According to r2SCAN+rVV10, Ag2Pd7F18 [P21/c] has a magnetic moment of 0.00 μB per formula unit.
At the GGA-PBE level, InAlF4 [P3221] shows a magnetic moment per formula unit of 0.00 μB.
According to r2SCAN+SOC, PtNi2Ga [P4/mmm] has a total spin moment of 0.95 μB/formula unit.
At the r²SCAN level, LiCa2AlSi2 [Pmc21] shows a total magnetic moment of 0.00 μB/formula unit.
According to r²SCAN, Ta12Al [R-3m] has a magnetic moment per formula unit of 0.00 μB.
At the r²SCAN level, Sn4C [P6/m] shows a magnetic moment per formula unit of 0.00 μB.
At the r²SCAN level, La2RuOs3 [R-3m] shows a total magnetic moment of 0.86 μB per formula unit.
According to r²SCAN, Na2Cu4In3 [C2/m] has a net moment per formula unit of 0.00 μB.
At the r²SCAN level, Li3Ni2Nb3O12 [R3] (remark: the magnetic order is undecided) shows a magnetic moment of 2.0 μB per formula unit.
At the r²SCAN level, Li2Ni7 [P-31m] shows a net moment m per formula unit of 4.06 Bohr magnetons.
At the r²SCAN level, Cs2CdZrSe4 [Fddd] shows a magnetic moment of 0.00 μB per formula unit.
According to LDA, FeCo2In2Ga2 [Fmmm] has a net moment of 0.00 μB/formula unit.
At the r²SCAN level, Hf3ZrN4 [Pm-3m] shows a net moment m per formula unit of 0.00 Bohr magnetons.
According to r2SCAN+rVV10, Sc2Te2Se [C2/c] has a total spin moment of 0.00 μB/formula unit.
According to r²SCAN, LaMn4Si2 [Cmmm] has a net moment of 0.00 μB/formula unit.
According to GGA-PBEsol, CuZn2P2O8 [P-1] (remark: other calculations of this phase find no net moment) has a total magnetic moment per formula unit of 1.00 μB.
At the r²SCAN level, PdCo2Ni [Pmm2] (remark: another spin order may be lower) shows a total magnetization of 4.87 μB per formula unit.
At the r²SCAN level, rock-salt VN [Fm-3m] shows a magnetic moment per formula unit of 0.00 μB.
According to r²SCAN, SiSe2 [I-42d] has a magnetic moment per formula unit of 0.00 μB.
According to r²SCAN, EuOs2P2 [I4/mmm] has a magnetic moment of 6.83 μB per formula unit.
According to r2SCAN+U, MnVO4 [Imma] has a net magnetic moment of 0.00 μB/formula unit.
At the HSE06 level, SrSm2Mo4O16 [C2/c] (remark: 4f moments left out) shows a magnetic moment per formula unit of 0.00 μB.
According to r²SCAN, B2 ScIr [Pm-3m] has a magnetic moment of 0.00 μB per formula unit.
At the r²SCAN level, Ba2Y2Ni4Ir3H2 [C2/m] (remark: the magnetic order is undecided) shows a net magnetic moment of 0.00 μB/formula unit.
According to r²SCAN, Ni8Al [I4/mmm] has a total magnetization of 3.91 μB per formula unit.
According to r²SCAN, Y2CoNi9 [Pmma] has a net magnetic moment of 5.06 μB/formula unit.
At the r2SCAN+U level, KFeSiO4 [P21/c] shows a total spin moment of 0.00 μB/formula unit.
At the r²SCAN level, RaSrNb2O7 [Cmc21] shows a total magnetization of 0.00 μB per formula unit.
At the r²SCAN level, AgCuIn2Sn2S8 [Imm2] shows a net moment of 0.00 μB/formula unit.
At the r2SCAN+U level, Mn2FeMoO6 [P1] shows a magnetic moment per formula unit of 4.0 μB.
At the PW91 level, BaFe2ZrO6 [P4/mmm] (remark: doubtful; another spin order may be lower) shows a magnetic moment of 5.33 μB/formula unit.
According to PBE0, zircon GdVO4 (remark: other calculations of this phase find no net moment) has a magnetic moment of 7.00 μB/formula unit.